Simulation summary

* orthorhombic HfZr2Co3Zn3In3 in Imm2, No. 44, +1.5% biaxial strain in (001), no Poisson relaxation: DFT (PBEsol) softest optical mode frequency at q = 0 (negative if unstable) 40.36 cm-1
* tetragonal manganese orthotitanate in P4_322, No. 95: r2SCAN+U, with HSE06's ε∞ highest Γ-point phonon frequency including LO–TO splitting 704 cm-1, maximum refractive index n over all polarization directions 2.14
* orthorhombic barium indate in Ima2, No. 46, uniaxial strain ε = -1.2% along [100]: r2SCAN meta-GGA (remark: without LO-TO splitting) ω_max(Γ) 637 cm-1
* triclinic In4Sn3O12 in P1, No. 1, Cr incorporated on the Sn sublattice, lattice site 1a (0.4 0.69 0.86), growth environment most favourable for its incorporation: r2SCAN with HSE06 band edges ΔEf(q = +2) with the Fermi energy at the VBM -2.62 eV, ΔEf(q = -1) with the Fermi energy at the VBM 3.02 eV